Simulation summary

| Compound | Symmetry | Case | Theory | Result |
|---|---|---|---|---|
| magnesium sesquicarbide | C2/m, no. 12 | +3% (100) biaxial strain | DFT-LDA | strain energy per atom 8.109 meV atom⁻¹; half-trace of the in-plane stress tensor (compression negative) 3.962 GPa |
| B5 Bi3 O12 | Pnma, no. 62 | Bi vacancy, on the 4c site with fractional coordinates (0.04, 0.25, 0.19) | r2SCAN+rVV10 with HSE06 band edges | no. of unpaired e⁻ (charge +1) 0.00; no. of unpaired e⁻ (charge 0) 1; no. of unpaired e⁻ (charge -1) 0.00; no. of unpaired e⁻ (charge -2) 1; no. of unpaired e⁻ (charge -3) 0.00 |
| Fe1 Ga2 La1 | Cmcm, no. 63 | - | r²SCAN | plasma frequency ω$_p$ 2.51 eV; square root of the mean-square Fermi velocity 3.12 ×10⁵ m/s; bulk resistivity × electron mean free path 26.7 ×10⁻¹⁶ Ω m²; smallest intraband plasma frequency 1.16 eV; largest principal plasma frequency 3.12 eV; figure of merit ρλ along the optimal transport axis 18.2 ×10⁻¹⁶ Ω m² |
| As1 Br1 Hg3 S4 | P6$_3$mc, no. 186 | - | GGA-PBE | ΔH$_f$ -0.21 eV per atom |
| Be1 Hg1 Mg1 S3(11$\bar{2}$0) surface | P3m1, no. 156 | t$_{film}$ = 7.7 Å | GGA-PBEsol | surface ionisation energy 5.84 eV |
| Bi2 K1 Li5 | P3m1, no. 156 | - | HSE | calculated lowest direct band-gap energy E$_{dir}$ 0.393 eV |
| C$_{16}$H$_{38}$Br$_2$N$_2$O$_2$ | P$\bar{1}$, no. 2 | - | r2SCAN+rVV10 | cell volume per atom 8.2 A^3/atom |
| Ba2 Br1 P7 | P2$_1$/m, no. 11 | - | the RPA on formation and cohesion (on r2SCAN's orbitals) | cohesive energy E$_{coh}$ from ACFDT-RPA 3.73 eV per atom; formation energy in the random phase approximation -0.92 eV per atom |
| Ba2Pd3AgIn4 | P-4m2 | - | r²SCAN | distance between the nearest palladium and indium atoms 2.71 angstrom; distance between the nearest silver and indium atoms 2.77 angstrom; distance between the nearest barium and palladium atoms 3.53 angstrom |
| Al1 In2 O6 Sc1 | C2/m, no. 12 | - | r2SCAN+D3(BJ)-ATM | directional harmonic mean hole mass ⟨1/m$_h$*⟩⁻¹ 1.395 mₑ |
| Al1 Mn4 V3 | Pmmm, no. 47 | - | r²SCAN | plasma frequency ω$_p$ 3.78 eV; square root of the mean-square Fermi velocity 4.60 ×10⁵ m/s; bulk resistivity × electron mean free path 17.3 ×10⁻¹⁶ Ω m²; smallest intraband plasma frequency 3.55 eV; largest principal plasma frequency 4.00 eV; figure of merit ρλ along the optimal transport axis 16.1 ×10⁻¹⁶ Ω m² |
| Al1 K1 S4 Si1 | I$\bar{4}$, no. 82 | - | r2SCAN+rVV10 | per-axis rms displacement of K atoms from equilibrium at 298 K 0.167 angstrom; per-axis rms displacement of Al atoms from equilibrium at 298 K 0.118 angstrom; per-axis rms displacement of Si atoms from equilibrium at 298 K 0.119 angstrom; per-axis rms displacement of S atoms from equilibrium at 298 K 0.147 angstrom |
| Al3 Mo4 | I4/mmm, no. 139 | - | vdW-DF3-opt1 | D(E) averaged from about 0.4 eV below to about 0.4 eV above E$_F$ 0.545 states/eV per atom |
| Al3 Au1 Ge2 Sr3 | P$\bar{6}$2m, no. 189 | - | r²SCAN | Au 5d orbital occupancy per atom 9.6; centre of gravity of the occupied Au 5d states with respect to the Fermi energy -5.25 eV; Al 3p orbital occupancy per atom 2.4; centre of gravity of the occupied Al 3p states with respect to the Fermi energy -2.92 eV; Ge 4s orbital occupancy per atom 1.5; centre of gravity of the occupied Ge 4s states with respect to the Fermi energy -8.16 eV |
| O12 P3 Rb1 Sn2 | R$\bar{3}$, no. 148 | N on the O site, on the 18f position with (x, y, z) = (0.09, 0.86, 0.7) | r2SCAN with HSE06 band edges | zero-phonon energy for hole capture at a centre of charge -1 3.16 eV; d$_{FC}$ (hole capture, initial charge state -1) 1.30 eV; average phonon energy ⟨ħω⟩ for hole trapping at a defect of charge -1 81 meV; S (Huang–Rhys, lower bound) for h⁺ capture at q = -1 16.0; classical barrier ΔE$_b$ for non-radiative hole capture in the -1 charge state 0.67 eV; free-to-bound emission peak (radiative hole capture, initial q = -1) 1.86 eV |
| B1 Cu1 S1 Se1 | Cc, no. 9 | p-type conduction | HSE06+SOC | maximum PF/τ at room temperature with a Seebeck coefficient of at least 100 μV/K in magnitude 4.7 ×10¹⁰ W/(m K² s); maximum PF/τ at 600 K with a Seebeck coefficient of at least 100 μV/K in magnitude 21 ×10¹⁰ W/(m K² s) |